Pu2BrCl3 in C2/m was studied in r2SCAN+rVV10, where its calculated least direct gap equals 0.12 eV and its calculated band gap with spin-orbit coupling equals 0.00 eV.
Within r2SCAN, CaLa3Fe in Pm-3m is found to have a permittivity at 633 nm (ε1) of -4.9 and a permittivity at 633 nm (ε2) of 20.
Within r2SCAN, gadolinium aluminum borate in R32 is found to have a nearest neighbours (B–O) of 1.36 Å, a nearest neighbours (Al–O) of 1.86 Å and a nearest neighbours (Gd–O) of 2.34 Å.
MgZnRh2N2 in P4/mmm was studied in HSE12s, where its lowest optical phonon at the zone centre (negative if imaginary) equals 63.00 cm⁻¹.